Calculated properties

## FeCo2 in P-3m1
DFT-PBE results
total magnetic moment: 5.88 μB/formula unit

## Lu2PtS4 in Cmmm
DFT-r2SCAN results
total magnetic moment: 0.00 μB/formula unit